DFT results

Q: What does r2SCAN give for Y6InP2S3 (C2/m)?
A: The states at the Fermi level is 0.29 per eV per atom.

Task: estimate the r2SCAN result for Sc3ZrP4 (Cmmm).
Answer: states at the Fermi level 0.21 per eV per atom

Q: What does r2SCAN give for Ca<sub>2</sub>Ge<sub>4</sub>Rh<sub>5</sub> (#69)?
A: The states at the Fermi level is 0.45 per eV per atom.

Task: estimate the r2SCAN result for Y6Rh2Ag (Immm).
Answer: states at the Fermi level 0.95 per eV per atom

Q: What does r2SCAN give for MnAu6Zn5 (P2/m)?
A: The states at the Fermi level is 0.27 per eV per atom.

Task: estimate the r²SCAN+rVV10 result for Cs3P2 (C2/c).
Answer: states at the Fermi level 0.41 per eV per atom

Task: estimate the r2SCAN result for Cu<sub>2</sub>HgS<sub>4</sub>Sn (#31).
Answer: states at the Fermi level 0.003 per eV per atom

Q: What does r2SCAN give for GdCu2 (Imma)?
A: The states at the Fermi level is 0.59 per eV per atom.

Task: estimate the r²SCAN+U result for CrO<sub>6</sub>V<sub>2</sub> (#136).
Answer: states at the Fermi level 0.084 per eV per atom

Task: estimate the r2SCAN result for Rh<sub>2</sub>ZnZr<sub>2</sub> (#71).
Answer: states at the Fermi level 0.82 per eV per atom

Task: estimate the r2SCAN result for CCuHf<sub>3</sub> (#63).
Answer: states at the Fermi level 0.39 per eV per atom

Q: What does r2SCAN give for MnS<sub>3</sub>Y (#62)?
A: The states at the Fermi level is 0.11 per eV per atom.

Task: estimate the r2SCAN result for As<sub>2</sub>Bi<sub>2</sub>Pd<sub>3</sub> (#14).
Answer: states at the Fermi level 0.50 per eV per atom

Q: What does r2SCAN give for AlIr<sub>2</sub>TaY (#119)?
A: The states at the Fermi level is 1.03 per eV per atom.

Task: estimate the r²SCAN+rVV10 result for TaTe2 (R-3m).
Answer: states at the Fermi level 0.63 per eV per atom

Q: What does r2SCAN give for C<sub>4</sub>HfTa<sub>5</sub> (#12)?
A: The states at the Fermi level is 0.27 per eV per atom.